Calculated properties

When trigonal ZrFe3 (space group P3m1) is calculated with r2SCAN, the total magnetic moment per formula unit is 6.35 μB. When tetragonal CsMnSe2 (space group I-4m2) is calculated with vdW-DF-cx, the total magnetic moment per formula unit is 4.0 μB. We ran PBE+U on LiFeF4 (space group Cmmm) (remark: not the ground state) and found that its total magnetic moment per formula unit is 5.00 μB. When LuRh3B (space group Pm-3m) is calculated with r2SCAN+rVV10 (remark: the magnetic order is undecided), the total magnetic moment per formula unit is 0.41 μB. We ran r2SCAN+rVV10 on hexagonal Sr6GaN5 (space group P63/mcm) and found that its total magnetic moment per formula unit is 0.00 μB. We ran r2SCAN+rVV10 on monoclinic Sr2NdBiO6 (space group P21/c) (remark: 4f moments left out) and found that its total magnetic moment per formula unit is 0.00 μB. When RuPtAl2 (space group P21) is calculated with r2SCAN, the total magnetic moment per formula unit is 0.00 μB. We ran r2SCAN on Hf2VN4 (space group C2/m) and found that its total magnetic moment per formula unit is 0.00 μB. When tetragonal dimanganese antimonide (space group P4/nmm) is calculated with PBEsol (remark: not the ground state), the total magnetic moment per formula unit is 4.70 μB. We ran r2SCAN on ZrTaSi (space group Fmmm) and found that its total magnetic moment per formula unit is 0.00 μB. We ran r2SCAN+rVV10 on tetragonal RbTlS2 (space group I4/mcm) and found that its total magnetic moment per formula unit is 0.00 μB. We ran r2SCAN+D4 on tetragonal Th3Si2 (space group P4/mbm) and found that its total magnetic moment per formula unit is 0.00 μB. When tetragonal KCaBi (space group P4/nmm) is calculated with PBE, the total magnetic moment per formula unit is 0.00 μB. We ran r2SCAN+rVV10 on orthorhombic ThTeSe (space group Pnma) and found that its total magnetic moment per formula unit is 0.00 μB. When monoclinic FeTe2O5Br (space group P21/c) is calculated with LDA (remark: it relaxed far from the starting structure), the total magnetic moment per formula unit is 0.00 μB. When triclinic SrLaEuNbO6 (space group P-1) is calculated with r2SCAN, the total magnetic moment per formula unit is 0.00 μB. We ran WC on tetragonal TiTaNiGa5 (space group P4/mmm) (remark: another spin order may be lower) and found that its total magnetic moment per formula unit is 0.79 μB. When ReMoS3Se (space group P3m1) is calculated with PBE+D3(BJ) (remark: another spin order may be lower), the total magnetic moment per formula unit is 0.54 μB. When hexagonal Ta5B3C (space group P63/mcm) is calculated with r2SCAN, the total magnetic moment per formula unit is 0.00 μB. When orthorhombic TmHg5 (space group Cmmm) is calculated with r2SCAN (remark: 4f moments left out), the total magnetic moment per formula unit is 0.00 μB. We ran GAM on orthorhombic VMnCoPt (space group Pmmm) (remark: doubtful) and found that its total magnetic moment per formula unit is 2.75 μB. We ran r2SCAN on orthorhombic Cs3RbPb4 (space group Pmn21) and found that its total magnetic moment per formula unit is 0.00 μB. When monoclinic U6C5As3 (space group C2/m) is calculated with r2SCAN, the total magnetic moment per formula unit is 4.5 μB. When MnAlC2 (space group P63/mmc) is calculated with r2SCAN, the total magnetic moment per formula unit is 0.00 μB. When rhombohedral Ag3Au3Sn10P12 (space group R3m) is calculated with r2SCAN+rVV10, the total magnetic moment per formula unit is 0.00 μB. When tetragonal MgBeTe2 (space group I-42d) is calculated with r2SCAN+U, the total magnetic moment per formula unit is 0.00 μB. When cubic LiRh2Ge (space group Fm-3m) is calculated with r2SCAN, the total magnetic moment per formula unit is 0.00 μB. When monoclinic Ti2Ir3Zn (space group C2/m) is calculated with PBEsol, the total magnetic moment per formula unit is 0.00 μB. When monoclinic Th7Co4Ge2Si7 (space group P21/m) is calculated with r2SCAN, the total magnetic moment per formula unit is 0.00 μB. When rhombohedral BeSiO3 (space group R-3c) is calculated with PBE, the total magnetic moment per formula unit is 0.00 μB. We ran r2SCAN on Zr5Ga2C3 (space group R-3m) and found that its total magnetic moment per formula unit is 0.00 μB. We ran PBEsol on rhombohedral TmTlTe2 (space group R-3m) (remark: not the ground state) and found that its total magnetic moment per formula unit is 1.61 μB.